Simulation summary

InRh3 in P63/mmc, hexagonal
functional: r2SCAN
volume of the unit cell: 120.9 Å³
number of formula units Z: 2

MnCu4Te4 in I-42m, tetragonal
functional: r2SCAN
volume of the unit cell (Z = 2): 421.0 Å³

TeS2 in C2, monoclinic
functional: rVV10
volume of the unit cell: 161.2 Å³
number of atoms in the cell: 6

Sn4Ni3 in C2/m, monoclinic
functional: MACE-MPA-0 (machine-learned potential)
volume of the unit cell (Z = 2): 256.3 Å³

Au3Mg5 in P63/mcm, hexagonal
functional: r2SCAN
volume of the unit cell: 307.2 Å³
number of atoms in the cell: 16

Cu3N in Pm-3m
functional: r2SCAN-L
volume of the unit cell: 55.63 Å³
number of formula units Z: 1
volume per atom: 13.91 Å³

KO3Br in R3m
functional: revPBE
remark: doubtful: it relaxed to a cell whose proportions differ from the given one's by over 8%
volume of the unit cell (hexagonal axes, 15 atoms): 311.0 Å³

HfZr3Cu2 in P4mm
functional: r2SCAN
volume of the unit cell: 114.7 Å³
number of formula units Z: 1

Ba5Po3F4 in P4/mmm, tetragonal
functional: r2SCAN+rVV10
volume of the unit cell (Z = 1): 353.5 Å³

W2InNaO8 in P2, monoclinic
functional: PBEsol
volume of the unit cell: 145.6 Å³
number of atoms in the cell: 12

ordered Cs0.75Li0.25Pb in Cmcm, orthorhombic
functional: PBE
volume of the unit cell: 1423 Å³
number of atoms in the cell: 32

SrAcClF4 in R3m
functional: r2SCAN+rVV10
volume of the unit cell (hexagonal axes): 369.2 Å³
number of formula units Z: 3

Mg2Ca in I4/mmm, tetragonal
functional: LAK
volume of the unit cell (Z = 2): 167.9 Å³
volume per atom: 27.98 Å³

ordered AlSb0.25As0.75 in P-43m, cubic
functional: PW91
volume of the unit cell: 200.2 Å³
number of atoms in the cell: 8
volume per atom: 25.03 Å³

InB4NAs4 in R3m
functional: vdW-DF2
volume of the unit cell (hexagonal axes, Z = 3): 461.7 Å³

LuSc3S4F4 in I4mm
functional: OFR2
volume of the unit cell: 333.4 Å³
number of atoms in the cell: 24
volume per atom: 13.89 Å³

ordered Sr1.5Ca1.5Si5 in C2, monoclinic
functional: HSE06
volume of the unit cell: 733.6 Å³
number of atoms in the cell: 32

ZrTi2BaO6 in P4/mmm, tetragonal
functional: r2SCAN
volume of the unit cell: 119.3 Å³
number of formula units Z: 1
volume per atom: 11.93 Å³

Au3Te6BrCl2 in P1
functional: HSE06
volume of the unit cell (12 atoms): 358.2 Å³
volume per atom: 29.85 Å³

BaCaMg4Bi4 in Cmmm
functional: BEEF-vdW
volume of the unit cell (20 atoms): 646.3 Å³

WSnO5 in Pmc21, orthorhombic
functional: PBEsol
volume of the unit cell (14 atoms): 230.3 Å³

rock-salt PbSe
functional: optB88-vdW
volume of the unit cell: 248.3 Å³
number of atoms in the cell: 8
volume per atom: 31.04 Å³

Ge3AsTe6 in P21/m
functional: r2SCAN+rVV10
volume of the unit cell: 577.6 Å³
number of formula units Z: 2

OsW3Sc2 in R-3m, rhombohedral
functional: r2SCAN
volume of the unit cell (hexagonal axes, Z = 3): 321.8 Å³